Computed values

[r²SCAN] Ru₂WIn intermetallic in Fm3̄m: cell volume V = 249.1 Å³, number of formula units Z = 4
[revPBE] Ni2HfGa in Fm-3m: unit cell volume = 229.9 Å³, number of formula units Z = 4, volume per atom = 14.37 Å³
[r²SCAN] Cd₂ZnSe₂S in Cmc2₁: unit cell volume (Z = 4) = 609.8 Å³, volume per atom = 25.41 Å³
[GGA-PBE] In2PSb in P-4m2: cell volume V = 124.9 Å³, number of formula units Z = 1
[GGA-PBEsol] HFeO2 in Pmn21: volume of the unit cell (Z = 2) = 54.80 Å³
[r2SCAN-L] antiperovskite SnY₃C: unit-cell volume = 115.8 Å³, number of atoms in the cell = 5
[r²SCAN] Ca₆SnO₈ (calcium tin oxide) in Fm3̄m: unit cell volume (60 atoms) = 863.4 Å³, volume per atom = 14.39 Å³
[HSE] SrAg₃Al₂ intermetallic in P6/mmm: volume of the conventional unit cell (Z = 1) = 126.1 Å³, volume per atom = 21.02 Å³
[SevenNet-l3i5 (machine-learned potential)] Cd2HfO4 in Pbam: unit cell volume (Z = 2) = 187.3 Å³
[r²SCAN] YScO2(O2) in P-1: cell volume (Z = 4) = 279.6 Å³
[SevenNet-l3i5 (machine-learned potential)] Ta5Cu in C2/m (remark: doubtful: it relaxed to a cell whose proportions differ from the given one's by over 8%): volume of the conventional unit cell (Z = 2) = 207.5 Å³, volume per atom = 17.29 Å³
[GGA-PBEsol] CaCo₂AsP in I4mm: volume of the conventional unit cell (Z = 2) = 146.5 Å³, volume per atom = 14.65 Å³
[r²SCAN] Ce₅NiPb₃ intermetallic in P6₃/mcm: unit cell volume = 547.4 Å³, number of formula units Z = 2
[MEAM (force field)] 4H-Si: unit cell volume = 160.7 Å³, number of atoms in the cell = 8
[r²SCAN] Fe₇Al₈ intermetallic in P4/mmm: unit cell volume = 197.0 Å³, number of formula units Z = 1
[LAK] fcc Mo: unit cell volume = 66.42 Å³, number of atoms in the cell = 4, volume per atom = 16.60 Å³
[HSE] Nb6AgPd3 in Amm2: cell volume = 337.7 Å³, number of atoms in the cell = 20
[HSE] Sn₃Zn₂SeSTe₃ in Cm: cell volume V = 628.8 Å³, number of formula units Z = 2
[r2SCAN+U] V₃BrF₇ in P4₂/mmc: cell volume V = 341.2 Å³, number of formula units Z = 2
[HSE] SrLa₂HfO₆ (strontium lanthanum hafnium oxide) in R3: unit cell volume (hexagonal axes, 30 atoms) = 477.2 Å³
[r²SCAN] LaAu11Al in C2/m: cell volume V (26 atoms) = 494.0 Å³
[SevenNet-0 (machine-learned potential)] CoCuSn in P63/mmc: unit cell volume (Z = 2) = 88.63 Å³, volume per atom = 14.77 Å³
[r²SCAN] Ir₃Si₂ (iridium silicide) in P3̄m1: unit-cell volume = 70.50 Å³, number of atoms in the cell = 5, volume per atom = 14.10 Å³
[PET-OMAD-S (machine-learned potential)] Ba2MgN2 in I4/mmm: volume of the unit cell (Z = 2) = 233.8 Å³, volume per atom = 23.38 Å³